DFT results

Y₈CAs₄S₃ [R3̄m] by r2SCAN -> Fermi-level density of states 0.21 per eV per atom
cesium bismuth selenide Cs₃BiSe₃ [P2₁3] by r2SCAN+rVV10 -> volume per atom 41.8 Å³ per atom
Tl₄Si₅O₁₂(111̄) [C2/c], terminated by O over O and 2 O by r2SCAN -> surface energy γ 0.69 J m-2
SrRh₂B₂N [I4/mmm], 5 GPa by rev-vdW-DF2 -> volume per atom 12.2 Å³ per atom